Computed values

Crystal, Symmetry, System, Functional, Remark, Result
CaIr2Ga3, Cmcm, -, r2SCAN meta-GGA, -, average volume per atom 17.9 Å^3/atom
Fe4MoV5, #123, -, r2SCAN meta-GGA, -, resistivity–mean free path product along the worst axis 17.2 ×10⁻¹⁶ Ω m²; spin polarization of the current 8 %
InMoNb14, #123, -, r2SCAN meta-GGA, -, "ε″ (interband, 3 eV) 18; ε″ (interband, 5 eV) 17"
AlMoNbTi, #99, -, r2SCAN meta-GGA, -, theoretical band gap E_g 0.00 eV
K2MnTe2, Ibam, -, r2SCAN+rVV10 shifted to the HSE06 gap, -, "E_onset (direct absorption, α = 1/μm) 3.43 eV; theoretical absorption onset energy minus bandgap 0.12 eV; E_onset (direct absorption, α = 10/μm) 3.51 eV; direct-transition absorption coefficient α(589 nm) 0.00 per μm; ideal PCE at 0.5 μm absorber thickness (direct transitions only) 1.5 %"
GaIn4N5, #166, -, HSE06 hybrid DFT, -, formation energy from the elements 0.25 eV per atom
AgAuCl4, C2/c, "interstitial Ag, in equilibrium with the phases into which the crystal would decompose", r2SCAN+rVV10 with HSE06 band edges, further charges may be stable, E_form at the VBM (q = +1) -0.56 eV
Y2Pd6B, P4/mmm, "neutral Pd vacancy (13-fold site), 36-atom cell", r2SCAN meta-GGA, -, "avg. 1NN radial relaxation around the defect (+ outward, − inward) -0.175 Å; largest displacement of a host atom 0.175 Å"
Co3Si(0001) surface, #194, Co3Si termination above Co3Si, r2SCAN meta-GGA, -, "shift of the outer Co atoms toward the vacuum, relative to the slab midplane -0.01 Å; shift of the outer Si atoms toward the vacuum, relative to the slab midplane 0.11 Å"
Ra2LaPaO6, C2/m, -, r2SCAN meta-GGA, -, ⟨q_Bader⟩(Ra) 1.61 e; ⟨q_Bader⟩(La) 2.11 e; ⟨q_Bader⟩(Pa) 2.89 e; ⟨q_Bader⟩(O) -1.37 e
PbSe2, I4/mcm, -0.75% uniaxial strain along [100], GFN1-xTB (tight binding), -, lowest ω_opt(Γ) (< 0 if imaginary) 31.87 cm⁻¹
MgRh4Zn2Ga, P4/mmm, -, r2SCAN meta-GGA, -, electron occupation of the 4p subshell per gallium atom 2.4; mean energy of the filled gallium 4p states measured from the Fermi level -3.77 eV
Au2IrSc8, #12, -, r2SCAN meta-GGA, "metallic, and in good metals electrons carry most of the heat", Pugh's ratio B/G 2.05; longitudinal elastic wave velocity (v_l) 4.66 km s⁻¹; shear sound velocity 2.53 km s⁻¹; average sound velocity 2.83 km s⁻¹; Θ_D 304 K; minimum lattice thermal conductivity κ_min 0.71 W/m-K
K2Mg3S4, P2/c, -, r2SCAN+rVV10, -, average Bader volume of K 22.4 Å^3; average Bader volume of Mg 6.2 Å^3; average Bader volume of S 39.8 Å^3
SnCdAs2(101) surface, #115, CdSn termination above 2 As, r2SCAN+rVV10, -, vacuum work function 4.56 eV
RbK3In4Pb2Sn2, I4mm, -, r2SCAN meta-GGA, -, theoretical density 5.215 g/cm³; mean nearest-neighbour distance 3.250 Å; a 6.940 Å; unit cell dimension c 17.37 Å; mean separation ⟨d⟩ between rubidium and its 9 closest neighbors 3.773 Å; mean separation ⟨d⟩ between potassium and its 9 closest neighbors 3.741 Å
rock-salt InP, Fm-3m, -0.5% biaxial strain in the (110) plane, HSE06 hybrid DFT, -, lowest ω_opt(Γ) (< 0 if imaginary) 149.6 cm⁻¹
TaV4W, F-43m, "(311) surface, ending in W over 3 V", r2SCAN meta-GGA, -, vacuum work function 4.18 eV
Mg3ZnSi2O8, Cm, "+3% uniaxial strain along [001], other dimensions held", rigid-ion Morse (force field), without LO-TO splitting, maximum zone-center phonon frequency (no LO-TO splitting) 865 cm⁻¹
PtPd4MnP, #123, -, GGA-PBEsol, -, λ_ep (minority spin) 0.092; electron–phonon transport coupling constant λ_tr for minority-spin carriers 0.094
In3Ag13, #38, -, GGA-PBEsol, without LO-TO splitting, maximum zone-center phonon frequency (no LO-TO splitting) 174 cm⁻¹
Sc4HfPd5, P4/mmm, -, r2SCAN meta-GGA, -, "ε″ (interband, 0.5 eV) 23; ε″ (interband, 0.75 eV) 12; ε″ (interband, 1 eV) 15; ε″ (interband, 1.25 eV) 9.9; ε″ (interband, 1.5 eV) 7.2; ε″ (interband, 2 eV) 5.2"
2H-WSe2, #194, C_Se center, HSE06 hybrid DFT, further charges may be stable, (−1/0) defect level above the top of the valence band 0.88 eV; (−1/0) defect level below the bottom of the conduction band 0.64 eV
Mg2ZnO3, Immm, -, r2SCAN meta-GGA, -, theoretical density 4.77 g/cm³; energy relative to the most stable decomposition products 30 meV per atom; cohesive energy per atom 4.73 eV per atom